Computed values

lithium iodide (LiI), thin film exposing the (110) face, about 11 Å thick, with Br for the outermost I | PBE+D3(BJ)+SOC | conduction band minimum below the vacuum level 1.60 eV
LaCuAu (space group P6$_3$/mmc, No. 194) | r²SCAN | ρ 9.79 g/cm3 | energy above the convex hull of competing phases 5 meV/atom | cohesion energy 4.35 eV atom⁻¹ | electronic density of states at the Fermi level N(E$_F$) 0.65 per eV per atom
NbC (space group P63/mmc) | GGA-PBEsol | ω$_{log}$ 32.8 meV | defect-free London length λ$_L$ 69 nm | ξ$_{clean}$ 276 nm | superconducting gap variation over the Fermi surface 30 % | λ⟨ω²⟩ 936 meV²
Ag$_2$TcBr$_6$ (space group Fm$\bar{3}$m, No. 225) | r²SCAN | ΔH$_f$ -0.32 eV atom⁻¹
Bi$_2$HgSnF$_5$ (space group P$\bar{1}$, No. 2), no spin | r²SCAN | ΔH$_f$ -1.87 eV atom⁻¹
Ba3Fe2O7 (space group Cmcm) | HSE | mean atomic volume 13.8 Å³ per atom
CsRb2Cl3 (space group P-3m1) | HSE06@PBE | calculated energy gap 6.49 eV
AlB2-type TiB2 (space group P6/mmm), -1.2% uniaxial strain along [1-100] | revPBE | calculated energy gap 0.00 eV; vs observed: unstrained TiB2 (P6/mmm): band gap 0 eV (a metal, no gap)
romarchite (tin monoxide), nanosheet, 2 layers | optB88-vdW | cleavage energy 0.47 J/m2
rhombohedral ZrNbMoC2 (space group No. 160) | DFT-LDA | ΔH$_f$ -0.58 eV atom⁻¹
platinum (Pt) (space group Fm$\bar{3}$m, No. 225), -3% biaxial strain in the (001) plane | DFT-LDA | resistivity–mean free path product in the basal plane 3.463 10⁻¹⁶ Ω m² | c-axis resistivity–mean free path product 3.564 10⁻¹⁶ Ω m²
B$_2$NP (space group P$\bar{4}$m2, No. 115) | GFN1-xTB (tight binding) (remark: without LO-TO splitting) | ω$_{max}$(Γ) 909 cm-1